Calculated properties

Q: What does r2SCAN+rVV10 and r2SCAN give for ScSiTe₃ (P3̄1m, No. 162)?
A: The Fröhlich α (electrons) is 0.429, the e⁻ polaron binding energy is 12 meV, the electron polaron effective mass is 0.59 m0, the dimensionless Fröhlich hole–phonon coupling constant is 0.384 and the Eb (hole polaron) is 11 meV.

Task: estimate the PET-MAD-S 1.6 (machine-learned potential) result for a (001)-oriented surface of Ir₈Pd (I4/mmm, No. 139) (7.7 Å film).
Answer: surface formation energy 2.9 J/m2

Q: What does hybrid DFT (HSE06) give for YHf₄Ru₅ (P4/mmm, No. 123)?
A: The theoretical VBM–CBM gap is 0.0 eV.

Task: estimate the DFT (r2SCAN) result for AgScP₂O₇ (C2, No. 5).
Answer: Fröhlich α (electrons) 2.84, e⁻ polaron binding energy 170 meV, electron polaron effective mass 1.1 m0 and effective LO phonon energy ħω_LO 58 meV